{"compound": "orthorhombic MgMoCo", "space_group": "Pnma", "method": "DFT-r2SCAN", "density ρ [g/cm³]": 6.50, "energy relative to competing phases [meV atom⁻¹]": 218, "energy of cohesion [eV/atom]": 3.80, "electronic DOS g(E_F) [per eV per atom]": 0.53}